r²SCAN+rVV10 run on trigonal Cs2AgNdI6 (P-3m1) (remark: 4f levels left out) finished: calculated smallest valence-to-conduction band separation at the same k-point = 2.73 eV, calculated band gap in the presence of spin-orbit coupling = 2.54 eV, calculated minimum direct band gap with spin-orbit coupling = 2.59 eV
r²SCAN+rVV10 run on monoclinic Rb2K3NaI6 (C2/m) finished: unsigned quadrupole coupling constant (QCC) of Na = 0.228 MHz, frequency of the uppermost Na NQR line = 0.116 MHz
r²SCAN+rVV10 run on orthorhombic K2As2P (Fmmm) finished: formation energy relative to the convex hull = 19 meV per atom, atomisation energy per atom = 2.82 eV per atom, ρ = 2.88 g/cm^3
r2SCAN run on rhombohedral Ti3Ir3Al2 (R3m) finished: average volume per atom = 15 Å3/atom
r²SCAN+rVV10 shifted to the HSE06 gap run on RbAcVS4 (P21/m) finished: calculated absorption onset relative to the band gap = 0.11 eV, E_onset (direct absorption, α = 10/μm) = 2.24 eV, direct absorption coefficient at 589 nm = 1.8 per μm, ideal solar cell efficiency for a 0.5 μm thick absorber with direct absorption only = 21.3 %
PET-MAD-S 1.6 (machine-learned potential) run on monoclinic Cu4CdSn (C2/m) finished: average volume per atom = 15 Å3/atom
HSE06 run on monoclinic HfTiGe2O8 (Cm) finished: average volume per atom = 12 Å3/atom
r²SCAN+rVV10 run on (-131)-oriented triclinic Pb(AsF6)F surface (P-1), top layer a half-occupied layer of F, then a half-occupied layer of As2F10, 2 F, Pb, Pb, a half-occupied layer of F and As2F10 finished: surface formation energy = 0.3 J/m^2
r2SCAN run on monoclinic Na4(O2)F5 (C2/m) finished: average QTAIM charge of Na = 0.90 e, average QTAIM charge of O = 0.18 e, average QTAIM charge of F = -0.79 e
r2SCAN run on rhombohedral CaSc2HfO6 (R3) finished: maximum thickness-shear electromechanical coupling coefficient k² = 1.1 %, maximum effective transverse piezoelectric stress constant of a clamped thin film = 0.45 C/m2, largest energy harvesting figure of merit e31,f²/ε = 1.4 GPa
r2SCAN run on tetragonal Zr2Ru5ZnB2 (P4/mbm) finished: g(EF) = 0.71 per eV per atom
r²SCAN+SOC run on triclinic MgHgP2O7 (P-1) finished: spin splitting ΔEVB = 0.00 meV, valence-band spin-splitting coefficient α = 0.00 eV Å, CB spin splitting = 0.00 meV, coefficient α of the linear-in-k spin splitting in the conduction band = 0.00 eV Å